DFT (r2SCAN) run on InMo2N3 (R3m) finished: volume of the unit cell (hexagonal axes, Z = 3) = 214.9 Å³
DFT (r2SCAN) run on Dy5Zn3 (P4/mmm) finished: volume of the unit cell (8 atoms) = 198.6 Å³
optB86b-vdW run on monoclinic TlGaSe2 (C2/c) (remark: it relaxed far from the starting structure) finished: volume of the unit cell = 1795 Å³, number of formula units Z = 16
PBEsol+U run on SrCo2P2 (P3221) finished: volume of the unit cell = 231.0 Å³, number of atoms in the cell = 15
DFT (PBEsol) run on TiIrCoAl (P4mm) finished: volume of the unit cell (Z = 1) = 52.40 Å³, volume per atom = 13.10 Å³
PET-MAD-S 1.6 (machine-learned potential) run on In4Sn5 (C2/m) (remark: doubtful: it relaxed to a cell whose proportions differ from the given one's by over 8%) finished: volume of the unit cell = 481.1 Å³, number of atoms in the cell = 18, volume per atom = 26.73 Å³
DFT (r2SCAN) run on VWCo6 (P-6m2) finished: volume of the unit cell (8 atoms) = 88.48 Å³, volume per atom = 11.06 Å³
SCAN run on Al3P2As (P3m1) finished: volume of the unit cell (6 atoms) = 127.4 Å³, volume per atom = 21.23 Å³
r2SCAN+rVV10 run on MgSi2Se5 (P-1) finished: volume of the unit cell = 802.9 Å³, number of atoms in the cell = 32, volume per atom = 25.09 Å³
DFT (PBE) run on ScB5N6 (P3m1) finished: volume of the unit cell (12 atoms) = 84.99 Å³, volume per atom = 7.082 Å³
hybrid DFT (HSE06) run on SrNiSeO6 (P312) finished: volume of the unit cell (Z = 1) = 109.8 Å³
DFT (PBEsol) run on ZrS (zirconium monosulfide) (P4/nmm) finished: volume of the unit cell = 69.16 Å³, number of formula units Z = 2, volume per atom = 17.29 Å³
DFT (r2SCAN) run on Hg4STe3 (R3m) finished: volume of the unit cell (hexagonal axes) = 793.5 Å³, number of formula units Z = 3, volume per atom = 33.06 Å³
DFT (PBEsol) run on Pt2GaSi (P21/m) finished: volume of the unit cell = 122.0 Å³, number of atoms in the cell = 8
DFT (PBEsol) run on Rb2Ni5Se5 (I4/m) finished: volume of the unit cell (48 atoms) = 1005 Å³
DFT-LDA run on Zn8SnSiGe2 (I4/mmm) finished: volume of the unit cell = 415.6 Å³, number of atoms in the cell = 24
MACE-MPA-0 (machine-learned potential) run on La4Ru4AlGa (C2) finished: volume of the unit cell = 442.4 Å³, number of formula units Z = 2
MS2 run on hexagonal close-packed molybdenum finished: volume of the unit cell (2 atoms) = 31.77 Å³
DFT (r2SCAN) run on Mn3CoP2 (Pmc21) finished: volume of the unit cell (12 atoms) = 141.5 Å³
WC run on BaCaAuAs (F-43m) finished: volume of the unit cell (16 atoms) = 432.1 Å³
DFT (r2SCAN) run on Pb3Hf2TiO9 (P4/mmm) finished: volume of the unit cell (15 atoms) = 201.4 Å³
hybrid DFT (HSE06) run on Sc2SiSe (R-3m) finished: volume of the unit cell (hexagonal axes, Z = 3) = 246.6 Å³, volume per atom = 20.55 Å³
MACE-MPA-0 (machine-learned potential) run on anti-La2O3-type magnesium nitride finished: volume of the unit cell (5 atoms) = 57.85 Å³
SevenNet-l3i5 (machine-learned potential) run on BaEu4La (P4/mmm) finished: volume of the unit cell (6 atoms) = 271.5 Å³
DFT (PBE) run on InAlNSb (P3m1) finished: volume of the unit cell (4 atoms) = 88.84 Å³, volume per atom = 22.21 Å³
hybrid DFT (HSE06) run on Zr3Cu4Si2 (P-62m) finished: volume of the unit cell = 139.7 Å³, number of formula units Z = 1, volume per atom = 15.52 Å³
r2SCAN+rVV10 run on ZrNbMoN3 (P-3m1) finished: volume of the unit cell = 130.7 Å³, number of atoms in the cell = 12, volume per atom = 10.90 Å³
DFT (r2SCAN) run on CdY4Se7 (Cm) finished: volume of the unit cell = 616.5 Å³, number of formula units Z = 2
r2SCAN+rVV10 run on TlZrTe2 (P-3m1) finished: volume of the unit cell (4 atoms) = 121.2 Å³, volume per atom = 30.30 Å³
hybrid DFT (HSE06) run on ZrAl (Pnma) finished: volume of the unit cell (8 atoms) = 154.3 Å³, volume per atom = 19.29 Å³
HSEsol run on KSn2Br5 (I4/mcm) finished: volume of the unit cell (32 atoms) = 984.3 Å³
DFT (PBE) run on TaW5N6 (P3m1) finished: volume of the unit cell = 144.8 Å³, number of atoms in the cell = 12